PBE+D3(BJ) run on ZrReSe₄ (space group P6̄m2) finished: unit cell volume = 131.1 Å³, number of atoms in the cell = 6
r2SCAN run on Ir2Te3 (space group Pbcn) finished: conventional cell volume = 449.8 Å³, number of formula units Z = 4
r2SCAN-L run on PdNiSn (space group P4/nmm) finished: unit cell volume (Z = 2) = 97.41 Å³
PBEsol run on FrKScAgCl₆ (space group F4̄3m) finished: unit cell volume = 1088 Å³, number of formula units Z = 4
PBEsol run on TaV₂WO₈ (space group Cmm2) (remark: not the ground state) finished: unit-cell volume (Z = 2) = 253.4 Å³
r2SCAN run on CsCd₂As₂ (space group I4/mmm) finished: volume of the unit cell (Z = 2) = 297.5 Å³, volume per atom = 29.75 Å³
PBEsol run on NbRuCoTi (space group F4̄3m) (remark: not the ground state) finished: unit cell volume = 227.1 Å³, number of formula units Z = 4
LDA run on WMo₄ (space group I4/m) finished: unit cell volume = 151.1 Å³, number of formula units Z = 2, volume per atom = 15.11 Å³
r2SCAN+rVV10 run on Ni3GaAs3 (space group Pm) finished: unit cell volume = 1061 Å³, number of atoms in the cell = 70
PBE run on C15 TaV2 (space group Fd-3m) finished: cell volume = 362.8 Å³, number of atoms in the cell = 24
r2SCAN+rVV10 run on γ-GeTe (space group Pnma) finished: unit cell volume = 215.1 Å³, number of atoms in the cell = 8
HSE06 run on Sc₅Zn₄Al (space group P4/mmm) finished: cell volume V = 189.4 Å³, number of atoms in the cell = 10